Computed values

| Formula | Space group | Case | Functional | Remark | Result | experimental value |
|---|---|---|---|---|---|---|
| LaNiGe3 | Cmmm | - | r2SCAN | - | K_0 98 GPa | - |
| R-3m AgScO2(01-12) on a Fd-3m Si(111) substrate, coincidence cell 2 | - | - | r2SCAN+rVV10 with HSE06 band edges | - | band offset VBM(AgScO2) − VBM(Si) -1.94 eV; band offset CBM(AgScO2) − CBM(Si) 0.469 eV | - |
| Mg3Rh2Ag3 | P-62m | - | r2SCAN | - | interband ε_2 at 0.5 eV 84; interband ε_2 at 0.75 eV 41; interband ε_2 at 1 eV 21; interband ε_2 at 1.25 eV 22; interband ε_2 at 1.5 eV 20; interband ε_2 at 2 eV 13 | - |
| rhombohedral W7Ta | R-3m | - | r2SCAN | - | N(E_F) including spin-orbit coupling 0.34 per eV per atom; atomization energy per atom with SOC 7.65 eV/atom | - |
| tetragonal InScY2 | P4/mmm | - | r2SCAN | - | electric field gradient V_zz at Y 0.83 ×10²¹ V/m²; (V_xx − V_yy)/V_zz at the Y site 0.96; electric field gradient V_zz at Sc -1.61 ×10²¹ V/m²; (V_xx − V_yy)/V_zz at the Sc site 0.00; Sc quadrupolar coupling magnitude 8.57 MHz; highest Sc NQR frequency 1.84 MHz | - |
| PdP2 | C2/c | (110) surface, ending in half a plane of P over Pd, from the bulk band edges | HSE06 | - | surface IP 4.95 eV | - |
| orthorhombic Sr2Ta2O7 (strontium pyrotantalate) | Cmcm | - | r2SCAN | - | minimum tantalum–oxygen bond distance d_min 1.86 Å; minimum strontium–oxygen bond distance d_min 2.49 Å | - |
| K2OsCl4F2 | I4/mmm | - | r2SCAN+rVV10 | - | atomization energy per atom with SOC 3.72 eV/atom | - |
| triclinic ZrSe2Cl2 | P-1 | - | HISS+SOC | - | calculated minimum direct band gap 2.488 eV | - |
| cubic VNaFr2Cl6 | Fm-3m | - | r2SCAN+U+rVV10 | - | electric field gradient V_zz at Fr 1.39 ×10²¹ V/m²; (V_xx − V_yy)/V_zz at the Fr site 0.00; electric field gradient V_zz at Na 0.00 ×10²¹ V/m²; electric field gradient V_zz at V 7.30 ×10²¹ V/m²; (V_xx − V_yy)/V_zz at the V site 0.00; V quadrupolar coupling magnitude 9.18 MHz | - |
| tetragonal BeO (beryllium oxide) | P4_2/mnm | - | r2SCAN | - | calculated band gap 8.09 eV | BeO (P63mc): band gap = 10.6 eV |
| orthorhombic Ni2Nb2GeSi | Pmc2_1 | - | r2SCAN | - | enthalpy of formation -0.65 eV/atom | - |
| monoclinic ErPm2Li3Se6 | C2/m | - | r2SCAN shifted to the HSE06 gap | - | n_∞ 2.48; high-frequency dielectric constant ε_∞ 6.17; n(589 nm) 2.67; long-wavelength Δn 0.113; birefringence at a wavelength of 589 nm 0.153; direct-transition absorption onset at α = 1 × 10⁴ cm⁻¹ 3.30 eV | - |
| SrLi2Al3 | P6/mmm | - | HISS | - | calculated band gap 0.00 eV | - |
| triclinic C13H10BrN5O8 | P1 | - | r2SCAN+rVV10 | - | electric field gradient V_zz at Br 82.5 ×10²¹ V/m²; (V_xx − V_yy)/V_zz at the Br site 0.16; Br quadrupolar coupling magnitude 616 MHz; highest Br NQR frequency 309 MHz | - |
| orthorhombic SnSrS2 | Pmn2_1 | neutral V_Sn center, supercell size: 32 atoms, reference: pure elements | r2SCAN | - | formation energy E_f 0.53 eV | - |
| Y4PtCu3 | Pmm2 | - | r2SCAN | - | intraband plasma frequency 3.71 eV; Fermi velocity v_F (rms) 4.07 ×10⁵ m/s; electrical resistivity times electron MFP 15.5 ×10⁻¹⁶ Ω m²; ħω_p,min 2.68 eV; maximum plasma frequency 4.19 eV; best-axis ρλ 12.0 ×10⁻¹⁶ Ω m² | - |
| monoclinic Fe2PO4Cl | C2/c | - | r2SCAN+U | - | K_0 94 GPa | - |
| trigonal CdAs2O6 (cadmium metaarsenate) | P-31m | (10-12) slab | r2SCAN+rVV10 | - | surface energy 1.12 J m-2 | - |
| orthorhombic TiAgNa2F8 | Cmmm | - | r2SCAN | - | effective mass of electrons 26.00 mₑ | - |
| LaMnPoO6 | C2/c | - | r2SCAN+U shifted to the HSE06 gap | - | calculated offset of the absorption onset above the band gap 0.27 eV; direct-transition absorption onset at α = 10 × 10⁴ cm⁻¹ 3.89 eV; direct-transition absorption coefficient α(589 nm) 0.0074 per μm; photovoltaic efficiency limit of a 0.5 μm film from direct optical transitions 11.0 % | - |
| Sr2CeYCu2RuO10 | I4mm | - | r2SCAN+U | - | per-atom electron population of the occupied Ce(5d) states 1.4; mean energy of the filled cerium 5d states measured from the valence band edge -3.80 eV; per-atom electron population of the occupied Ce(4f) states 0.9; mean energy of the filled cerium 4f states measured from the valence band edge -2.17 eV; per-atom electron population of the occupied Y(4d) states 1.2; mean energy of the filled yttrium 4d states measured from the valence band edge -3.36 eV | - |
| rhombohedral NdNaS2 | R-3m | - | r2SCAN | - | elastic constant C11 104 GPa; elastic constant C12 28.5 GPa; elastic constant C13 22.8 GPa; elastic constant C33 60.5 GPa; elastic constant C44 23.8 GPa; elastic constant C14 2.4 GPa | - |
| (001) orthorhombic SnCa surface | Cmcm | outermost layer a half layer of SnCa, subsurface SnCa | r2SCAN | - | work function Φ 3.66 eV | - |
| orthorhombic Al3Rh2NiZr2Hf | Amm2 | - | r2SCAN | - | interband ε_2 at 3 eV 15; interband ε_2 at 5 eV 9.6 | - |
| hexagonal CdAuLa | P-62m | - | r2SCAN | - | per-atom electron population of the occupied La(5d) states 2.5; lanthanum 5d band centre (filled states only, Fermi level at zero) -2.18 eV; per-atom electron population of the occupied La(4f) states 0.2; lanthanum 4f band centre (filled states only, Fermi level at zero) -1.73 eV; per-atom electron population of the occupied Au(5d) states 9.6; gold 5d band centre (filled states only, Fermi level at zero) -4.94 eV | - |
| ordered Hf0.5Zr0.5O2 | Pc | nearest-neighbor Mg_Hf–W_Hf pair, modeled as an ordered alloy | r2SCAN | the host may rearrange around Mg_Hf–W_Hf(+2); the host may rearrange around Mg_Hf(0) | complex binding energy (energy released on pairing) for (Mg_Hf-W_Hf)[2+] formed from Mg_Hf[0] + W_Hf[2+] 0.40 eV | - |
| rhombohedral Sn2Ge2SSe3 | R3m | under uniaxial strain of -0.75% in the [11-20] direction | r2SCAN | - | strain-induced change in total energy 0.206 meV per atom; uniaxial stress (tension positive) -0.330 GPa | - |
| Ni(N2H5)2(SO4)2 | P-1 | (001) surface, ending in H over H and 2 O | r2SCAN+U+rVV10 | - | average surface stress (f_xx + f_yy)/2 (positive in tension) 0.5 N/m | - |
| LiCrS2 | P-3m1 | - | r2SCAN | - | K_0 66 GPa | - |
| tetragonal K5PPo | P4/mmm | - | r2SCAN+rVV10 shifted to the HSE06 gap | - | refractive index perpendicular to the c axis at 589 nm 2.54; index of refraction along c at a wavelength of 589 nm 2.72 | - |
| triclinic Mn2V3WP6O24 | P1 | - | r2SCAN+U | - | E_hull 18 meV per atom; volumetric mass density 3.75 g/cc | - |